Computed values

## molybdenum
DFT (PBEsol) results
volume of the unit cell (2 atoms): 30.67 Å³
volume per atom: 15.33 Å³

## HfCo2P2 (space group Pnma)
r2SCAN meta-GGA results
volume of the unit cell (Z = 4): 253.8 Å³

## scheelite-type lead molybdate
HSE06 hybrid DFT results
volume of the unit cell: 363.8 Å³
number of formula units Z: 4

## cubic TiMo2V (space group F-43m)
OFR2 results
volume of the unit cell: 238.7 Å³
number of formula units Z: 4
volume per atom: 14.92 Å³

## trigonal HfNbCu2 (space group P3m1)
r2SCAN meta-GGA results
volume of the unit cell (Z = 3): 187.7 Å³

## antiperovskite Y3SnC
r2SCAN meta-GGA results
volume of the unit cell (5 atoms): 116.8 Å³

## orthorhombic Ga7Ge2 (space group Pmna)
r2SCAN meta-GGA results
volume of the unit cell (Z = 8): 1449 Å³
volume per atom: 20.12 Å³

## hexagonal copper(I) chloride (space group P6_3)
r2SCAN meta-GGA results
volume of the unit cell (Z = 8): 469.0 Å³
volume per atom: 29.31 Å³

## monoclinic NH4Zn(HPO4)(H2PO4) (space group P2_1/c)
r2SCAN+rVV10 results
volume of the unit cell (76 atoms): 731.1 Å³

## tetragonal Ti2Rh4Ni2B (space group I4/mmm)
r2SCAN meta-GGA results
volume of the unit cell (18 atoms): 226.9 Å³

## LiBiF4 (space group I41/a)
r2SCAN+D3(BJ)-ATM results
volume of the unit cell (24 atoms): 308.7 Å³
volume per atom: 12.86 Å³

## Na4CdO3 (space group Cc)
r2SCAN+rVV10 results
volume of the unit cell (Z = 4): 499.5 Å³
volume per atom: 15.61 Å³

## YbBO3 (space group R-3c)
r2SCAN meta-GGA results
volume of the unit cell (hexagonal axes, 30 atoms): 342.3 Å³

## modderite (cobalt arsenide)
r2SCAN meta-GGA results
volume of the unit cell: 105.7 Å³
number of formula units Z: 4

## monoclinic (SOCl2)2(Cl2) (space group P2/c)
r2SCAN+D3 results
volume of the unit cell: 512.0 Å³
number of formula units Z: 2

## titanium dioxide-II (space group Pbcn)
PET-OMAD-S (machine-learned potential) results
volume of the unit cell (Z = 4): 121.5 Å³